Calculated properties

We ran r2SCAN on tetragonal Sr₂Pt₄In₃Sb (P4̄m2) and found that its Sb quadrupolar coupling constant C_Q (absolute value) is 133 MHz and its highest zero-field quadrupole resonance frequency of the Sb nuclei is 39.8 MHz.
When BaGdCuSe3 (Cmcm) is calculated with r2SCAN+rVV10, the Gd quadrupolar coupling constant C_Q (absolute value) is 75.6 MHz, the highest zero-field quadrupole resonance frequency of the Gd nuclei is 39.2 MHz, the Cu-site V_zz is -1.10 ×10²¹ V/m², the copper electric field gradient (EFG) asymmetry parameter is 0.57, the Cu quadrupolar coupling constant C_Q (absolute value) is 5.85 MHz and the highest zero-field quadrupole resonance frequency of the Cu nuclei is 3.08 MHz.
When BaRu2P2 (I4/mmm) is calculated with r2SCAN, the Ru quadrupolar coupling constant C_Q (absolute value) is 64.9 MHz, the highest zero-field quadrupole resonance frequency of the Ru nuclei is 19.5 MHz, the P-site V_zz is -1.32 ×10²¹ V/m² and the phosphorus electric field gradient (EFG) asymmetry parameter is 0.00.
When K2InNpBr6 (P21/c) is calculated with r2SCAN+U, the In quadrupolar coupling constant C_Q (absolute value) is 20.9 MHz and the highest zero-field quadrupole resonance frequency of the In nuclei is 3.36 MHz.
We ran r2SCAN on Ca2Pt3InGe4 (P-4m2) and found that its In quadrupolar coupling constant C_Q (absolute value) is 111 MHz and its highest zero-field quadrupole resonance frequency of the In nuclei is 18.6 MHz.
We ran r2SCAN+rVV10 on orthorhombic CsK₂AgS₂ (Pnnm) and found that its K quadrupolar coupling constant C_Q (absolute value) is 1.51 MHz, its highest zero-field quadrupole resonance frequency of the K nuclei is 0.784 MHz, its Ag-site V_zz is -24.9 ×10²¹ V/m², its silver electric field gradient (EFG) asymmetry parameter is 0.00, its S-site V_zz is 7.47 ×10²¹ V/m² and its sulfur electric field gradient (EFG) asymmetry parameter is 0.06.
We ran r2SCAN on tetragonal SrGa₂Si₂ (I4/mmm) and found that its Ga quadrupolar coupling constant C_Q (absolute value) is 21.4 MHz, its highest zero-field quadrupole resonance frequency of the Ga nuclei is 10.7 MHz, its Si-site V_zz is -0.25 ×10²¹ V/m² and its silicon electric field gradient (EFG) asymmetry parameter is 0.00.
We ran r2SCAN on triclinic BaZr(IO₃)₆ (P1̄) and found that its Zr quadrupolar coupling constant C_Q (absolute value) is 9.15 MHz and its highest zero-field quadrupole resonance frequency of the Zr nuclei is 2.46 MHz.
When monoclinic H₂ICl₂ (C2/c) is calculated with r2SCAN+rVV10, the I quadrupolar coupling constant C_Q (absolute value) is 1895 MHz, the highest zero-field quadrupole resonance frequency of the I nuclei is 555 MHz, the Cl-site V_zz is 28.6 ×10²¹ V/m², the chlorine electric field gradient (EFG) asymmetry parameter is 0.16, the Cl quadrupolar coupling constant C_Q (absolute value) is 56.5 MHz and the highest zero-field quadrupole resonance frequency of the Cl nuclei is 28.4 MHz.
When BaRuSi (P4/nmm) is calculated with r2SCAN, the Ru quadrupolar coupling constant C_Q (absolute value) is 109 MHz, the highest zero-field quadrupole resonance frequency of the Ru nuclei is 32.8 MHz, the Si-site V_zz is 2.04 ×10²¹ V/m² and the silicon electric field gradient (EFG) asymmetry parameter is 0.00.
We ran r2SCAN+rVV10 on RbLi2CuSe2 (I4/mmm) and found that its Li quadrupolar coupling constant C_Q (absolute value) is 0.045 MHz, its highest zero-field quadrupole resonance frequency of the Li nuclei is 0.022 MHz, its Cu-site V_zz is -11.9 ×10²¹ V/m², its copper electric field gradient (EFG) asymmetry parameter is 0.00, its Cu quadrupolar coupling constant C_Q (absolute value) is 63.4 MHz and its highest zero-field quadrupole resonance frequency of the Cu nuclei is 31.7 MHz.
When orthorhombic TiPd₂Cu (Pmmn) is calculated with r2SCAN, the Pd quadrupolar coupling constant C_Q (absolute value) is 47.0 MHz, the highest zero-field quadrupole resonance frequency of the Pd nuclei is 13.5 MHz, the Cu-site V_zz is 4.13 ×10²¹ V/m², the copper electric field gradient (EFG) asymmetry parameter is 0.27, the Cu quadrupolar coupling constant C_Q (absolute value) is 22.0 MHz and the highest zero-field quadrupole resonance frequency of the Cu nuclei is 11.1 MHz.
When hexagonal Y₃Rh₉Si₂Sb₃ (P6̄2m) is calculated with r2SCAN, the Sb quadrupolar coupling constant C_Q (absolute value) is 31.8 MHz and the highest zero-field quadrupole resonance frequency of the Sb nuclei is 9.39 MHz.
We ran r2SCAN+rVV10 on orthorhombic Rb₂GdCl₅ (Pnma) and found that its Gd quadrupolar coupling constant C_Q (absolute value) is 268 MHz and its highest zero-field quadrupole resonance frequency of the Gd nuclei is 134 MHz.
When orthorhombic Ca₂Zn₂In (Immm) is calculated with r2SCAN, the Zn quadrupolar coupling constant C_Q (absolute value) is 6.33 MHz, the highest zero-field quadrupole resonance frequency of the Zn nuclei is 1.77 MHz, the In-site V_zz is 5.27 ×10²¹ V/m², the indium electric field gradient (EFG) asymmetry parameter is 0.13, the In quadrupolar coupling constant C_Q (absolute value) is 98.5 MHz and the highest zero-field quadrupole resonance frequency of the In nuclei is 16.4 MHz.
We ran r2SCAN on tetragonal CrZn₂Al (P4/mmm) and found that its Zn quadrupolar coupling constant C_Q (absolute value) is 8.56 MHz, its highest zero-field quadrupole resonance frequency of the Zn nuclei is 2.52 MHz, its Al-site V_zz is 2.24 ×10²¹ V/m², its aluminum electric field gradient (EFG) asymmetry parameter is 0.00, its Al quadrupolar coupling constant C_Q (absolute value) is 7.94 MHz and its highest zero-field quadrupole resonance frequency of the Al nuclei is 2.38 MHz.
We ran r2SCAN on orthorhombic PdCu₂Zn₈ (Imm2) and found that its Cu quadrupolar coupling constant C_Q (absolute value) is 7.60 MHz and its highest zero-field quadrupole resonance frequency of the Cu nuclei is 4.20 MHz.
When hexagonal Zr₄CuInC₂ (P6̄m2) is calculated with r2SCAN, the In quadrupolar coupling constant C_Q (absolute value) is 479 MHz, the highest zero-field quadrupole resonance frequency of the In nuclei is 79.9 MHz, the C-site V_zz is 0.15 ×10²¹ V/m² and the carbon electric field gradient (EFG) asymmetry parameter is 0.00.
We ran r2SCAN on orthorhombic Mg₂VGa₃ (Cmcm) and found that its V quadrupolar coupling constant C_Q (absolute value) is 1.13 MHz and its highest zero-field quadrupole resonance frequency of the V nuclei is 0.238 MHz.
We ran r2SCAN on orthorhombic Pd₈GaSb₂ (Immm) and found that its Sb quadrupolar coupling constant C_Q (absolute value) is 44.4 MHz and its highest zero-field quadrupole resonance frequency of the Sb nuclei is 12.6 MHz.
We ran r2SCAN on Ba5Pd2Ga (I4/mcm) and found that its Ga quadrupolar coupling constant C_Q (absolute value) is 4.40 MHz and its highest zero-field quadrupole resonance frequency of the Ga nuclei is 2.20 MHz.
We ran r2SCAN on LaNbRu (P4/nmm) and found that its Nb quadrupolar coupling constant C_Q (absolute value) is 57.1 MHz, its highest zero-field quadrupole resonance frequency of the Nb nuclei is 9.51 MHz, its Ru-site V_zz is 2.33 ×10²¹ V/m², its ruthenium electric field gradient (EFG) asymmetry parameter is 0.00, its Ru quadrupolar coupling constant C_Q (absolute value) is 25.9 MHz and its highest zero-field quadrupole resonance frequency of the Ru nuclei is 7.77 MHz.
We ran r2SCAN on rhombohedral YAg₂Au₄Al (R3̄m) and found that its Al quadrupolar coupling constant C_Q (absolute value) is 5.69 MHz and its highest zero-field quadrupole resonance frequency of the Al nuclei is 1.71 MHz.
When monoclinic MnZrSe₃ (C2/m) is calculated with r2SCAN, the Zr quadrupolar coupling constant C_Q (absolute value) is 5.96 MHz and the highest zero-field quadrupole resonance frequency of the Zr nuclei is 1.78 MHz.
We ran r2SCAN on orthorhombic ZrTiCo (Imma) and found that its Ti quadrupolar coupling constant C_Q (absolute value) is 21.2 MHz, its highest zero-field quadrupole resonance frequency of the Ti nuclei is 4.54 MHz, its Co-site V_zz is -1.81 ×10²¹ V/m², its cobalt electric field gradient (EFG) asymmetry parameter is 0.18, its Co quadrupolar coupling constant C_Q (absolute value) is 18.4 MHz and its highest zero-field quadrupole resonance frequency of the Co nuclei is 3.92 MHz.
When Ca2CuZn3Ga4 (P-4m2) is calculated with r2SCAN, the Cu quadrupolar coupling constant C_Q (absolute value) is 1.53 MHz and the highest zero-field quadrupole resonance frequency of the Cu nuclei is 0.764 MHz.
When BaPdAg2In (Imm2) is calculated with r2SCAN, the Pd quadrupolar coupling constant C_Q (absolute value) is 71.8 MHz, the highest zero-field quadrupole resonance frequency of the Pd nuclei is 20.6 MHz, the In-site V_zz is 6.95 ×10²¹ V/m², the indium electric field gradient (EFG) asymmetry parameter is 0.69, the In quadrupolar coupling constant C_Q (absolute value) is 130 MHz and the highest zero-field quadrupole resonance frequency of the In nuclei is 20.8 MHz.
We ran r2SCAN on TaMnNiPt (Pmmm) and found that its Mn quadrupolar coupling constant C_Q (absolute value) is 16.0 MHz, its highest zero-field quadrupole resonance frequency of the Mn nuclei is 4.30 MHz, its Ni-site V_zz is 1.45 ×10²¹ V/m², its Ni quadrupolar coupling constant C_Q (absolute value) is 5.69 MHz and its highest zero-field quadrupole resonance frequency of the Ni nuclei is 2.85 MHz.
When InGa8Al2 (C2/m) is calculated with r2SCAN, the Al quadrupolar coupling constant C_Q (absolute value) is 4.67 MHz and the highest zero-field quadrupole resonance frequency of the Al nuclei is 1.28 MHz.
When orthorhombic SrMg₅Zn₂ (Immm) is calculated with r2SCAN, the Zn quadrupolar coupling constant C_Q (absolute value) is 4.31 MHz and the highest zero-field quadrupole resonance frequency of the Zn nuclei is 1.27 MHz.
When cubic Sr₄Nb₃VO₁₂ (Im3̄m) is calculated with r2SCAN+U, the Nb quadrupolar coupling constant C_Q (absolute value) is 53.0 MHz, the highest zero-field quadrupole resonance frequency of the Nb nuclei is 8.83 MHz and the V-site V_zz is 0.00 ×10²¹ V/m².
When tetragonal LaMgGeH (P4/nmm) is calculated with r2SCAN, the Mg quadrupolar coupling constant C_Q (absolute value) is 1.36 MHz, the highest zero-field quadrupole resonance frequency of the Mg nuclei is 0.409 MHz, the Ge-site V_zz is 4.76 ×10²¹ V/m², the germanium electric field gradient (EFG) asymmetry parameter is 0.00, the Ge quadrupolar coupling constant C_Q (absolute value) is 22.6 MHz and the highest zero-field quadrupole resonance frequency of the Ge nuclei is 3.76 MHz.